r²SCAN predicts that YSc2Ni4Si4 (Immm) (remark: metallic, and in good metals electrons carry most of the heat) has a Pugh's ratio B/G of 1.44, a longitudinal speed of sound of 7.17 km s⁻¹, a transverse acoustic velocity of 4.30 km s⁻¹, an average speed of sound of 4.76 km s⁻¹, a T_D of 580 K and a minimum lattice thermal conductivity κ_min of 1.5 W/m·K.
r²SCAN gives Sr2Pt4ZnAl3 (P-4m2) (remark: metallic, and in good metals electrons carry most of the heat) a Pugh's ratio B/G of 5.75, a longitudinal speed of sound of 3.71 km s⁻¹, a transverse acoustic velocity of 1.40 km s⁻¹, an average speed of sound of 1.58 km s⁻¹, a T_D of 175 K and a minimum lattice thermal conductivity κ_min of 0.50 W/m·K.
r²SCAN gives ZrTaAl₂ (#62) (remark: metallic, and in good metals electrons carry most of the heat) a Pugh's ratio B/G of 1.75, a longitudinal speed of sound of 5.53 km s⁻¹, a transverse acoustic velocity of 3.15 km s⁻¹, an average speed of sound of 3.50 km s⁻¹, a T_D of 395 K and a minimum lattice thermal conductivity κ_min of 0.95 W/m·K.
r2SCAN+rVV10 predicts that Ba2OS (Pmn21) has a Pugh's ratio B/G of 2.22, a longitudinal speed of sound of 4.14 km s⁻¹, a transverse acoustic velocity of 2.20 km s⁻¹, an average speed of sound of 2.45 km s⁻¹, a T_D of 244 K and a minimum lattice thermal conductivity κ_min of 0.53 W/m·K.
r²SCAN gives Ba3Zn2In2 (C2/m) (remark: metallic, and in good metals electrons carry most of the heat) a Pugh's ratio B/G of 2.18, a longitudinal speed of sound of 2.78 km s⁻¹, a transverse acoustic velocity of 1.48 km s⁻¹, an average speed of sound of 1.66 km s⁻¹, a T_D of 150 K and a minimum lattice thermal conductivity κ_min of 0.30 W/m·K.
r²SCAN predicts that Sr3Ga8Al3 (Immm) (remark: metallic, and in good metals electrons carry most of the heat) has a Pugh's ratio B/G of 2.13, a longitudinal speed of sound of 4.19 km s⁻¹, a transverse acoustic velocity of 2.25 km s⁻¹, an average speed of sound of 2.52 km s⁻¹, a T_D of 272 K and a minimum lattice thermal conductivity κ_min of 0.64 W/m·K.
r2SCAN+rVV10 gives C₉H₇N₃OS (#2) a Pugh's ratio B/G of 2.08, a longitudinal speed of sound of 3.70 km s⁻¹, a transverse acoustic velocity of 2.00 km s⁻¹, an average speed of sound of 2.24 km s⁻¹, a T_D of 307 K and a minimum lattice thermal conductivity κ_min of 0.91 W/m·K.
r²SCAN predicts that Fe2Pt9Au (P4/mmm) (remark: metallic, and in good metals electrons carry most of the heat) has a Pugh's ratio B/G of 3.31, a longitudinal speed of sound of 4.23 km s⁻¹, a transverse acoustic velocity of 1.96 km s⁻¹, an average speed of sound of 2.21 km s⁻¹, a T_D of 266 K and a minimum lattice thermal conductivity κ_min of 0.74 W/m·K.
r²SCAN predicts that parageorgbokiite (Cu₅O₂(SeO₃)₂Cl₂) has a Pugh's ratio B/G of 1.74, a longitudinal speed of sound of 3.80 km s⁻¹, a transverse acoustic velocity of 2.17 km s⁻¹, an average speed of sound of 2.41 km s⁻¹, a T_D of 296 K and a minimum lattice thermal conductivity κ_min of 0.77 W/m·K.
r2SCAN+rVV10 gives C18H12O14Yb2 (P-1) a Pugh's ratio B/G of 2.46, a longitudinal speed of sound of 4.37 km s⁻¹, a transverse acoustic velocity of 2.24 km s⁻¹, an average speed of sound of 2.51 km s⁻¹, a T_D of 342 K and a minimum lattice thermal conductivity κ_min of 1.0 W/m·K.
r²SCAN predicts that SmBi₂O₄Br (#123) has a Pugh's ratio B/G of 1.84, a longitudinal speed of sound of 3.88 km s⁻¹, a transverse acoustic velocity of 2.18 km s⁻¹, an average speed of sound of 2.42 km s⁻¹, a T_D of 276 K and a minimum lattice thermal conductivity κ_min of 0.67 W/m·K.
r²SCAN predicts that Ba4CaSb3O12 (Im-3m) (remark: metallic, and in good metals electrons carry most of the heat) has a Pugh's ratio B/G of 1.60, a longitudinal speed of sound of 6.12 km s⁻¹, a transverse acoustic velocity of 3.57 km s⁻¹, an average speed of sound of 3.96 km s⁻¹, a T_D of 481 K and a minimum lattice thermal conductivity κ_min of 1.2 W/m·K.
r²SCAN gives Nb₃V₂B₆ (#65) (remark: metallic, and in good metals electrons carry most of the heat) a Pugh's ratio B/G of 1.28, a longitudinal speed of sound of 9.23 km s⁻¹, a transverse acoustic velocity of 5.71 km s⁻¹, an average speed of sound of 6.30 km s⁻¹, a T_D of 871 K and a minimum lattice thermal conductivity κ_min of 2.5 W/m·K.
r²SCAN predicts that Ta₅Mo₄Cr (#123) (remark: metallic, and in good metals electrons carry most of the heat) has a Pugh's ratio B/G of 2.88, a longitudinal speed of sound of 4.89 km s⁻¹, a transverse acoustic velocity of 2.38 km s⁻¹, an average speed of sound of 2.68 km s⁻¹, a T_D of 314 K and a minimum lattice thermal conductivity κ_min of 0.83 W/m·K.
r²SCAN gives Y₃RuGa₃Sn₂ (#189) (remark: metallic, and in good metals electrons carry most of the heat) a Pugh's ratio B/G of 1.69, a longitudinal speed of sound of 4.51 km s⁻¹, a transverse acoustic velocity of 2.59 km s⁻¹, an average speed of sound of 2.88 km s⁻¹, a T_D of 306 K and a minimum lattice thermal conductivity κ_min of 0.69 W/m·K.
r2SCAN+rVV10 gives zinc indium telluride (#111) a Pugh's ratio B/G of 1.90, a longitudinal speed of sound of 3.21 km s⁻¹, a transverse acoustic velocity of 1.79 km s⁻¹, an average speed of sound of 1.99 km s⁻¹, a T_D of 184 K and a minimum lattice thermal conductivity κ_min of 0.36 W/m·K.
r²SCAN predicts that Zr₂Mn₂Ge₂C (#139) (remark: metallic, and in good metals electrons carry most of the heat) has a Pugh's ratio B/G of 1.46, a longitudinal speed of sound of 5.70 km s⁻¹, a transverse acoustic velocity of 3.41 km s⁻¹, an average speed of sound of 3.77 km s⁻¹, a T_D of 450 K and a minimum lattice thermal conductivity κ_min of 1.1 W/m·K.
r²SCAN gives LaSiP (Cmcm) (remark: metallic, and in good metals electrons carry most of the heat) a Pugh's ratio B/G of 1.56, a longitudinal speed of sound of 5.35 km s⁻¹, a transverse acoustic velocity of 3.14 km s⁻¹, an average speed of sound of 3.48 km s⁻¹, a T_D of 364 K and a minimum lattice thermal conductivity κ_min of 0.79 W/m·K.
r²SCAN gives Ti₃TaNi₂ (#123) (remark: metallic, and in good metals electrons carry most of the heat) a Pugh's ratio B/G of 4.08, a longitudinal speed of sound of 5.10 km s⁻¹, a transverse acoustic velocity of 2.19 km s⁻¹, an average speed of sound of 2.48 km s⁻¹, a T_D of 300 K and a minimum lattice thermal conductivity κ_min of 0.88 W/m·K.
r²SCAN predicts that samarium formate (#160) has a Pugh's ratio B/G of 2.48, a longitudinal speed of sound of 6.05 km s⁻¹, a transverse acoustic velocity of 3.10 km s⁻¹, an average speed of sound of 3.47 km s⁻¹, a T_D of 482 K and a minimum lattice thermal conductivity κ_min of 1.5 W/m·K.
r²SCAN predicts that TaMoPd₄ (#47) (remark: metallic, and in good metals electrons carry most of the heat) has a Pugh's ratio B/G of 2.45, a longitudinal speed of sound of 5.30 km s⁻¹, a transverse acoustic velocity of 2.72 km s⁻¹, an average speed of sound of 3.05 km s⁻¹, a T_D of 367 K and a minimum lattice thermal conductivity κ_min of 0.98 W/m·K.
r2SCAN+U predicts that FeZrSbO₆ (#149) has a Pugh's ratio B/G of 1.99, a longitudinal speed of sound of 7.70 km s⁻¹, a transverse acoustic velocity of 4.22 km s⁻¹, an average speed of sound of 4.71 km s⁻¹, a T_D of 619 K and a minimum lattice thermal conductivity κ_min of 1.8 W/m·K.
r²SCAN predicts that Ni7GaP2 (I4/mmm) (remark: metallic, and in good metals electrons carry most of the heat) has a Pugh's ratio B/G of 2.41, a longitudinal speed of sound of 6.33 km s⁻¹, a transverse acoustic velocity of 3.27 km s⁻¹, an average speed of sound of 3.66 km s⁻¹, a T_D of 484 K and a minimum lattice thermal conductivity κ_min of 1.4 W/m·K.
r²SCAN predicts that Mg₂Zr₃Au₃ (#193) (remark: metallic, and in good metals electrons carry most of the heat) has a Pugh's ratio B/G of 2.23, a longitudinal speed of sound of 4.28 km s⁻¹, a transverse acoustic velocity of 2.27 km s⁻¹, an average speed of sound of 2.54 km s⁻¹, a T_D of 279 K and a minimum lattice thermal conductivity κ_min of 0.67 W/m·K.